Simulation summary

crystal & symmetry & theory & result \\
\hline
intermetallic SrAuAl & No. 129 & DFT-r2SCAN & CIE 1976 lightness 81; CIELAB a* 0.00; CIE b* -5; chroma in the CIE L*a*b* colour space 5 \\
Ni$_4$Zr$_3$Ge$_2$Si$_2$ & No. 71 & DFT-r2SCAN & CIE 1976 lightness 76; CIELAB a* -2; CIE b* 2; chroma in the CIE L*a*b* colour space 3 \\
intermetallic YScCu$_{10}$ & No. 47 & DFT-r2SCAN & CIE 1976 lightness 81; CIELAB a* 2; CIE b* 6; chroma in the CIE L*a*b* colour space 7 \\
lanthanum nickel silver silicide (La$_3$Ni$_2$Ag$_2$Si$_4$) & No. 71 & DFT-r2SCAN & CIE 1976 lightness 71; CIELAB a* -2; CIE b* 3; chroma in the CIE L*a*b* colour space 3 \\
ordered Hf$_2$In$_{0.5}$Al$_{0.5}$C & No. 187 & DFT-r2SCAN & CIE 1976 lightness 74; CIELAB a* 2; CIE b* 3; chroma in the CIE L*a*b* colour space 4 \\
intermetallic Cu$_2$AgSn & No. 225 & DFT-r2SCAN & CIE 1976 lightness 82; CIELAB a* -4; CIE b* -2; chroma in the CIE L*a*b* colour space 4 \\
intermetallic Ba$_3$Mg$_2$Au$_4$ & No. 12 & DFT-r2SCAN & CIE 1976 lightness 85; CIELAB a* -7; CIE b* 16; chroma in the CIE L*a*b* colour space 17 \\
intermetallic Er$_3$Ag$_3$Ga$_8$ & No. 71 & DFT-r2SCAN & CIE 1976 lightness 82; CIELAB a* 0.00; CIE b* 0.00; chroma in the CIE L*a*b* colour space 0.00 \\
thulium aluminum silicide (TmAlSi) & No. 63 & DFT-r2SCAN & CIE 1976 lightness 78; CIELAB a* 2; CIE b* -1; chroma in the CIE L*a*b* colour space 2 \\
ordered Cs$_{0.5}$Rb$_2$Na$_{0.5}$Bi & No. 187 & r2SCAN+rVV10 & CIE 1976 lightness 62; CIELAB a* 8; CIE b* 2; chroma in the CIE L*a*b* colour space 8 \\
intermetallic Mg$_3$In & No. 194 & DFT-r2SCAN & CIE 1976 lightness 93; CIELAB a* 0.00; CIE b* -2; chroma in the CIE L*a*b* colour space 2 \\
intermetallic CrNi$_2$Rh & No. 123 & DFT-r2SCAN & CIE 1976 lightness 87; CIELAB a* -1; CIE b* -1; chroma in the CIE L*a*b* colour space 2 \\
intermetallic Hf$_6$TaSn & No. 200 & DFT-r2SCAN & CIE 1976 lightness 79; CIELAB a* 6; CIE b* 3; chroma in the CIE L*a*b* colour space 7 \\
MgPtAs & F-43m & DFT-r2SCAN & CIE 1976 lightness 64; CIELAB a* 12; CIE b* 0.00; chroma in the CIE L*a*b* colour space 12 \\
delta-zirconium dihydride & No. 225 & DFT-r2SCAN & CIE 1976 lightness 77; CIELAB a* 0.00; CIE b* 4; chroma in the CIE L*a*b* colour space 4 \\
intermetallic Hf$_3$CoPd$_2$Zn$_3$ & No. 189 & DFT-r2SCAN & CIE 1976 lightness 75; CIELAB a* 1; CIE b* -1; chroma in the CIE L*a*b* colour space 1 \\
hafnium titanium nitride (Hf$_2$TiN$_2$) & No. 62 & DFT-r2SCAN & CIE 1976 lightness 77; CIELAB a* 2; CIE b* 6; chroma in the CIE L*a*b* colour space 6 \\
intermetallic Sc$_2$MgAl$_9$ & No. 123 & DFT-r2SCAN & CIE 1976 lightness 87; CIELAB a* -2; CIE b* 1; chroma in the CIE L*a*b* colour space 2 \\
intermetallic Cu$_7$Ag & No. 12 & DFT-r2SCAN & CIE 1976 lightness 86; CIELAB a* 1 \\
barium nickel arsenide (BaNi$_2$As$_4$) & No. 70 & DFT-r2SCAN & CIE 1976 lightness 73; CIELAB a* -1; CIE b* 3; chroma in the CIE L*a*b* colour space 3 \\
ordered Ba$_{0.5}$Ca$_{0.5}$MgAg$_2$ & No. 166 & DFT-r2SCAN & CIE 1976 lightness 88; CIELAB a* 2; CIE b* 1; chroma in the CIE L*a*b* colour space 2 \\
hafnium palladium antimonide (HfPd$_7$Sb$_2$) & No. 139 & DFT-r2SCAN & CIE 1976 lightness 82; CIELAB a* -2; CIE b* 0.00; chroma in the CIE L*a*b* colour space 2 \\
intermetallic CaPtSn & No. 62 & DFT-r2SCAN & CIE 1976 lightness 73; CIELAB a* 13; CIE b* 5; chroma in the CIE L*a*b* colour space 14 \\
intermetallic VCrMn$_2$ & No. 123 & DFT-r2SCAN & CIE 1976 lightness 75; CIELAB a* -3; CIE b* 1; chroma in the CIE L*a*b* colour space 3 \\
Ru2PdAl3 & Cmmm & DFT-r2SCAN & CIE 1976 lightness 75; CIELAB a* 2; CIE b* 2; chroma in the CIE L*a*b* colour space 3 \\
lanthanum tin antimonide (LaSnSb$_2$) & No. 123 & r2SCAN+rVV10 & CIE 1976 lightness 83; CIELAB a* 0.00; CIE b* 0.00; chroma in the CIE L*a*b* colour space 0.00 \\
barium palladium phosphide (Ba$_2$Pd$_5$P$_4$) & No. 69 & DFT-r2SCAN & CIE 1976 lightness 72; CIELAB a* -3; CIE b* 8; chroma in the CIE L*a*b* colour space 9 \\
intermetallic SrAu$_2$Zn$_9$ & No. 141 & DFT-r2SCAN & CIE 1976 lightness 85; CIELAB a* 0.00; CIE b* 0.00; chroma in the CIE L*a*b* colour space 0.00 \\
zirconium cobalt germanide (Zr$_4$Co$_7$Ge$_6$) & No. 229 & DFT-r2SCAN & CIE 1976 lightness 78; CIELAB a* -1; CIE b* 3; chroma in the CIE L*a*b* colour space 3 \\
barium palladium tin selenide (BaPd$_2$SnSe$_4$) & No. 121 & r2SCAN+rVV10 & CIE 1976 lightness 63; CIELAB a* -2; CIE b* 7; chroma in the CIE L*a*b* colour space 7 \\
Y3In5 & Cmcm & DFT-r2SCAN & CIE 1976 lightness 78; CIELAB a* 1; CIE b* 2; chroma in the CIE L*a*b* colour space 2 \\
intermetallic Sr$_3$Ag$_3$Ga$_8$ & No. 71 & DFT-r2SCAN & CIE 1976 lightness 81; CIELAB a* 1; CIE b* -1; chroma in the CIE L*a*b* colour space 2 \\